DFT results

r²SCAN gives CaPbF6 [Fm-3m] (at 8 GPa) a frequency of the lowest Γ-point optical mode (negative values denote imaginary frequencies) of -110.7 cm-1, a relative permittivity ε_r (electronic contribution, averaged over directions) of 2.013, a n_avg (long-wavelength limit, mean over directions) of 1.419 and a birefringence Δn (n_e − n_o) of 0.000.